Calculated properties

CuAu-ordered AlGaAs2 (P-4m2), As antisite on the Ga site / DD-RSH-CAM / no-phonon line energy for electron trapping by the defect in charge state +1: 1.01 eV / Franck-Condon shift d_FC for capture of an electron by a center of charge +1: 0.16 eV / average phonon energy for electron capture in charge state +1: 31 meV / lower bound on the Huang–Rhys factor S for electron capture in charge state +1: 5.1 / classical NMP barrier (e⁻ capture, initial charge state +1): 1.16 eV / luminescence band maximum for radiative capture of an electron by the defect with charge +1: 0.85 eV
Ba2OSe (Pmn2_1), N at the Se position / r2SCAN+rVV10 with HSE06 band edges / ZPL energy for hole capture by the -1 charge state: 1.52 eV / reorganisation energy λ for hole capture by a centre of charge -1: 0.80 eV / mean phonon energy of the q → q + 1 hole-capture transition with q = -1: 20 meV / classical hole capture barrier from the configuration coordinate diagram (initial charge -1): 0.16 eV / emission peak energy for radiative hole capture in charge state -1: 0.71 eV / PL band width W(300 K) for hole capture by the -1 state: 0.49 eV